1. LaCm4N5 (space group I4): r²SCAN unscreened plasma frequency 0.72 eV, Fermi-surface rms average of vF 3.24 ×10⁵ m/s, product of resistivity and mean free path 345 ×10⁻¹⁶ Ω m², smallest principal plasma frequency 0.45 eV, maximum Drude plasma frequency 0.82 eV, ρλ product along the best axis 280 ×10⁻¹⁶ Ω m²
2. LuWN3 (space group C2/c, no. 15): r²SCAN density 9.44 g cm⁻³, decomposition energy ΔEd (compound minus competing phases) 23 meV/atom, cohesive energy Ec 6.48 eV/atom